First-principles data

Na2S2O7 (P1) was studied in HSE06, where its volume of the unit cell equals 163.5 Å³ and its number of formula units Z equals 1. SrBi2O6 (P6_3/mcm, No. 193) was studied in PET-OMat-S (machine-learned potential), where its cell volume V equals 305.5 Å³ and its number of formula units Z equals 2. Within r2SCAN+rVV10, K3Cd2Cl7 (I4/mmm) is found to have a unit cell volume of 679.8 Å³ and a number of formula units Z of 2. CoAl (cobalt monoaluminide) (P2_13, No. 198) was studied in PBEsol, where its volume of the conventional unit cell equals 93.83 Å³ and its number of atoms in the cell equals 8. Within r2SCAN, Cs2Cu2Si8O19 (P2_1/m, No. 11) is found to have a volume of the conventional unit cell (62 atoms) of 991.4 Å³. Ge3SeS5 (R3, No. 146) was studied in r2SCAN+D3(BJ), where its unit cell volume (hexagonal axes, 27 atoms) equals 545.0 Å³. VRu (P4/mmm) was studied in PBEsol, where its cell volume (Z = 1) equals 26.23 Å³. Within r2SCAN, Mg2HfPt3 (P4/mmm, No. 123) is found to have a conventional cell volume of 99.78 Å³ and a number of atoms in the cell of 6. SnC (tin monocarbide) (Cm, No. 8) was studied in HSE06, where its conventional cell volume (12 atoms) equals 192.9 Å³. Within r2SCAN, CaMgMo6S8 (P1, No. 1) is found to have a volume of the unit cell of 301.1 Å³, a number of atoms in the cell of 16 and a volume per atom of 18.82 Å³. Within LAK, Ga2Pb (P-3m1) is found to have a unit cell volume (Z = 1) of 78.27 Å³. Within r2SCAN, Sn3Ge2C (I-4m2) is found to have a cell volume of 288.7 Å³ and a number of atoms in the cell of 12. Within PBEsol, CoSiPt4 (Cmmm) is found to have a unit cell volume of 164.7 Å³ and a number of atoms in the cell of 12. Within r2SCAN+U, Fe21Al9O40 (C2) is found to have a cell volume (Z = 2) of 1428 Å³. Within r2SCAN, tetragonal molybdenum(IV) oxide is found to have a cell volume (Z = 2) of 68.74 Å³ and a volume per atom of 11.46 Å³. Within PBEsol, CdHgSe2 (P-4m2, No. 115) is found to have a unit cell volume of 114.4 Å³ and a number of formula units Z of 1. Within rVV10, Tl2ReBr6 (C2/m, No. 12) (remark: not the ground state) is found to have a volume of the conventional unit cell of 554.5 Å³, a number of formula units Z of 2 and a volume per atom of 30.80 Å³. Within PET-MAD-S 1.6 (machine-learned potential), SiSe2 (P63/mmc) is found to have a unit-cell volume of 578.4 Å³ and a number of atoms in the cell of 12. PtSnF6 (R-3) was studied in r2SCAN+rVV10, where its conventional cell volume (hexagonal axes, 24 atoms) equals 357.1 Å³. LaScZn8Ga4 (C2/m) was studied in PBEsol, where its conventional cell volume equals 468.8 Å³, its number of formula units Z equals 2 and its volume per atom equals 16.74 Å³. Within PBEsol, α-quartz SiO2 (P3221) is found to have a cell volume (9 atoms) of 116.1 Å³. Within MACE-MPA-0 (machine-learned potential), ordered Ba0.5Ca0.5Hf0.5Zr0.5O3 (I-4, No. 82) is found to have a volume of the conventional unit cell of 284.6 Å³ and a number of atoms in the cell of 20. MgZnO2 (Pmc21) was studied in PET-OMat-S+D3(BJ) (machine-learned potential), where its volume of the conventional unit cell equals 96.09 Å³ and its number of formula units Z equals 2. Within SCAN+rVV10, Ge2S3 (R-3m, No. 166) is found to have a volume of the unit cell (hexagonal axes) of 290.0 Å³, a number of formula units Z of 3 and a volume per atom of 19.34 Å³.